Computed values

At the HSE06 level, MnSbO₂(PO₄) in Pbcn shows a magnitude of the largest Mn magnetic moment within atomic spheres of 4.29 μ_B.
According to HSE06, Na₃V(CO₃)(PO₄) in P2₁/m has a magnitude of the largest V magnetic moment within atomic spheres of 2.27 μ_B.